When the iron gold carbide Fe3AuC2 (space group P6/mmm) is calculated with PBE (remark: another spin order may be lower), the total magnetic moment is 1.31 μB per formula unit. When RhCo (space group Imma) is calculated with PBEsol (remark: another spin order may be lower), the total magnetic moment is 1.90 μB per formula unit.